## SrCa3S4 (Cmmm)
HSE06 hybrid DFT results
energy of formation: -2.29 eV per atom

## V3FeRh4 (No. 26)
r2SCAN meta-GGA results
energy of formation: -0.39 eV per atom